* Eu₆Mg₇H₂₆ (space group #12): r2SCAN (remark: has imaginary modes; without LO-TO splitting) maximum zone-center phonon frequency (no LO-TO splitting) 1574 cm-1
* ZnBe₂Te₃ (space group #9): r2SCANh (remark: without LO-TO splitting) maximum zone-center phonon frequency (no LO-TO splitting) 475 cm-1
* CuGeF₆ (space group #2): r2SCAN (remark: without LO-TO splitting) maximum zone-center phonon frequency (no LO-TO splitting) 658 cm-1
* In₂PAs (space group #156), -2.4% biaxial strain in the (0001) plane: SevenNet-0 (machine-learned potential) (remark: without LO-TO splitting) maximum zone-center phonon frequency (no LO-TO splitting) 308 cm-1
* HfIrSn (space group #216): PBEsol (remark: without LO-TO splitting) maximum zone-center phonon frequency (no LO-TO splitting) 158 cm-1
* delafossite YCuO₂ (space group #166), -2% biaxial strain in the (11-20) plane: PBEsol (remark: without LO-TO splitting) maximum zone-center phonon frequency (no LO-TO splitting) 707 cm-1
* In2Al2NP3 (space group Amm2), -3% biaxial strain in the (001) plane: PBEsol (remark: without LO-TO splitting) maximum zone-center phonon frequency (no LO-TO splitting) 592 cm-1
* KFe(CO)₃(CN)₃ (space group #148): r2SCAN+rVV10 (remark: without LO-TO splitting) maximum zone-center phonon frequency (no LO-TO splitting) 2230 cm-1